First-principles data

crystal  symmetry  theory  remark  result
Ag2HgSnS4  I-42m, No. 121  HSE06 + SOC  -  a-axis electrical conductivity per relaxation time σ/τ of the undoped material at 600 K 0.00041 ×10¹⁸ per Ω m s; a-axis electrical conductivity per relaxation time σ/τ of the undoped material at 900 K 0.018 ×10¹⁸ per Ω m s; conductivity-to-relaxation-time ratio (undoped, c direction, 600 K) 0.00039 ×10¹⁸ per Ω m s; conductivity-to-relaxation-time ratio (undoped, c direction, 900 K) 0.017 ×10¹⁸ per Ω m s
Sr3CrN3  P63/m  HSE06 + SOC  -  intrinsic σ/τ at 300 K 44 ×10¹⁸ per Ω m s; intrinsic σ/τ at 600 K 44 ×10¹⁸ per Ω m s; intrinsic σ/τ at 900 K 45 ×10¹⁸ per Ω m s
BaZn2Sb2  Pnma, No. 62  HSE06 + SOC  -  a-axis electrical conductivity per relaxation time σ/τ of the undoped material at 300 K 0.57 ×10¹⁸ per Ω m s; a-axis electrical conductivity per relaxation time σ/τ of the undoped material at 600 K 1.7 ×10¹⁸ per Ω m s; a-axis electrical conductivity per relaxation time σ/τ of the undoped material at 900 K 3.0 ×10¹⁸ per Ω m s; undoped conductivity σ along lattice vector b divided by scattering time τ at 300 K 0.95 ×10¹⁸ per Ω m s; undoped conductivity σ along lattice vector b divided by scattering time τ at 600 K 3.4 ×10¹⁸ per Ω m s; undoped conductivity σ along lattice vector b divided by scattering time τ at 900 K 7.0 ×10¹⁸ per Ω m s
Ba2Ca2BiSbO  I4mm, No. 107  r2SCAN + SOC  The undoped crystal's own electrons and holes change the coefficient by 10 μV/K or more up to 10¹⁹ per cm³ at 600 K and up to 10¹⁹ at 900 K, and the second set's often at heavier doping and lower temperature too. Those values hang on the gap, and on giving electrons and holes the same relaxation time. r2SCAN usually makes a gap too narrow. HSE06 gives these bands a gap of 0.39 eV  a-axis electrical conductivity per relaxation time σ/τ of the undoped material at 300 K 0.015 ×10¹⁸ per Ω m s; a-axis electrical conductivity per relaxation time σ/τ of the undoped material at 600 K 0.41 ×10¹⁸ per Ω m s; a-axis electrical conductivity per relaxation time σ/τ of the undoped material at 900 K 1.5 ×10¹⁸ per Ω m s; conductivity-to-relaxation-time ratio (undoped, c direction, 300 K) 0.00097 ×10¹⁸ per Ω m s; conductivity-to-relaxation-time ratio (undoped, c direction, 600 K) 0.027 ×10¹⁸ per Ω m s; conductivity-to-relaxation-time ratio (undoped, c direction, 900 K) 0.094 ×10¹⁸ per Ω m s
antiperovskite Ba3SnO  -  r2SCAN + SOC  The undoped crystal's own electrons and holes change the coefficient by 10 μV/K or more up to 10¹⁹ per cm³ at 300 K, up to 10²⁰ at 600 K and up to 10²⁰ at 900 K, and the second set's often at heavier doping and lower temperature too. Those values hang on the overlap, and on giving electrons and holes the same relaxation time. r2SCAN can close a real gap. HSE06 gives these bands a gap of 0.04 eV  intrinsic σ/τ at 300 K 2.0 ×10¹⁸ per Ω m s; intrinsic σ/τ at 600 K 4.8 ×10¹⁸ per Ω m s; intrinsic σ/τ at 900 K 8.3 ×10¹⁸ per Ω m s
TlTbSe2  R-3m, No. 166  r2SCAN + SOC  -  intrinsic σ/τ at 900 K 0.0018 ×10¹⁸ per Ω m s
Bi2Te2Se  P21/m  r2SCAN + SOC  The undoped crystal's own electrons and holes change the coefficient by 10 μV/K or more up to 10¹⁹ per cm³ at 300 K, up to 10²⁰ at 600 K and up to 10²¹ at 900 K, and the second set's often at heavier doping and lower temperature too. Those values, of which some even have their sign reversed, hang on the gap, and on giving electrons and holes the same relaxation time. r2SCAN usually makes a gap too narrow. HSE06 gives these bands a gap of 0.17 eV  smallest principal value of intrinsic σ/τ at 300 K 0.27 ×10¹⁸ per Ω m s; smallest principal value of intrinsic σ/τ at 600 K 1.7 ×10¹⁸ per Ω m s; smallest principal value of intrinsic σ/τ at 900 K 3.5 ×10¹⁸ per Ω m s
RbAuI3  C2/m, No. 12  HSE06 + SOC  -  undoped electrical conductivity over relaxation time along the best-conducting direction at 600 K 0.010 ×10¹⁸ per Ω m s; undoped electrical conductivity over relaxation time along the best-conducting direction at 900 K 0.22 ×10¹⁸ per Ω m s; σ2/τ (undoped, 600 K) 0.0077 ×10¹⁸ per Ω m s; σ2/τ (undoped, 900 K) 0.15 ×10¹⁸ per Ω m s; smallest principal value of intrinsic σ/τ at 600 K 0.00021 ×10¹⁸ per Ω m s; smallest principal value of intrinsic σ/τ at 900 K 0.0053 ×10¹⁸ per Ω m s